## cubic TmNiSb(110)/cubic Ge(110) heterostructure, lattice match 2
r²SCAN+rVV10 with HSE06 band edges results
remark: 4f levels left out
valence offset (film less substrate): -0.358 eV
conduction offset (film less substrate): -0.646 eV

## cubic AlSb(100)/tetragonal CuInTe2(001) heterostructure, lattice match 3
r²SCAN+rVV10 results
remark: not checked against measurements
valence offset (film less substrate): -0.59 eV
conduction offset (film less substrate): 0.37 eV